Simulation summary

Calculations on KH2F3 (C2/c) with DFT-r2SCAN yield an energy above the convex hull of 10 meV atom⁻¹, an atomization energy per atom of 3.55 eV per atom and a ρ of 2.26 g/cc. Experiment gives KH2F3 (phase not stated) a density of 2.06 g/cm³.

Calculations on Li2SrI4 (C2/m) with r2SCAN+rVV10 yield an energy above the convex hull of 26 meV atom⁻¹, an atomization energy per atom of 3.16 eV per atom, a ρ of 3.80 g/cc and a formation energy per atom including spin-orbit coupling of -1.571 eV per atom.

With r2SCAN+rVV10, we obtain for C4H14Br4N2Pd (P21/c) an energy above the convex hull of 40 meV atom⁻¹, an atomization energy per atom of 3.71 eV per atom and a ρ of 3.06 g/cc.

Calculations on BaPuTiO6 (P-31c) with DFT-r2SCAN yield an energy above the convex hull of 79 meV atom⁻¹, an atomization energy per atom of 6.05 eV per atom, a ρ of 6.05 g/cc and a formation energy per atom including spin-orbit coupling of -3.095 eV per atom.

Calculations on FrRbAu2 (Amm2) with DFT-r2SCAN yield an energy above the convex hull of 10 meV atom⁻¹, a ρ of 7.49 g/cc and a formation energy per atom including spin-orbit coupling of -0.279 eV per atom.

Calculations on Cs2Pb2BrCl5 (Amm2) with r2SCAN+rVV10 yield an energy above the convex hull of 18 meV atom⁻¹, an atomization energy per atom of 3.34 eV per atom, a ρ of 4.37 g/cc and a formation energy per atom including spin-orbit coupling of -1.701 eV per atom.

With DFT-r2SCAN, we obtain for Na2CaMgF6 (P21/c) an energy above the convex hull of 41 meV atom⁻¹, an atomization energy per atom of 4.70 eV per atom and a ρ of 2.96 g/cc.

With r2SCAN+rVV10, we obtain for ScInGeBr6 (P312) an energy above the convex hull of 121 meV atom⁻¹, an atomization energy per atom of 3.40 eV per atom and a ρ of 4.02 g/cc.

With r2SCAN+U, we obtain for K2AgPuCl8 (P-1) an energy above the convex hull of 53 meV atom⁻¹ and a ρ of 3.13 g/cc.

With DFT-r2SCAN, we obtain for KLi2VO4 (I-42m) an energy above the convex hull of 48 meV atom⁻¹, an atomization energy per atom of 4.96 eV per atom and a ρ of 2.80 g/cc.

With DFT-r2SCAN, we obtain for NaAg2YF6 (C2/m) an energy above the convex hull of 79 meV atom⁻¹, an atomization energy per atom of 4.41 eV per atom and a ρ of 4.91 g/cc.

Calculations on Na2CuHgCl6 (P1) with r2SCAN+U+rVV10 yield an energy above the convex hull of 39 meV atom⁻¹, a ρ of 3.66 g/cc and a formation energy per atom including spin-orbit coupling of -1.252 eV per atom.